DFT results

Zr5PtSb3 (space group P63/mcm) by r2SCAN -> volume of the unit cell 383.4 Å³, number of atoms in the cell 18
Ga8P7As (space group Fmm2) by MACE-MPA-0+D3(BJ) (machine-learned potential) -> conventional cell volume 1315 Å³, number of atoms in the cell 64
MgV2O2F8 (space group C2/m) by rev-vdW-DF2 -> unit cell volume (Z = 2) 369.8 Å³
La2RhSi3 (space group P6/mmm) by r2SCAN -> unit cell volume (Z = 2) 260.3 Å³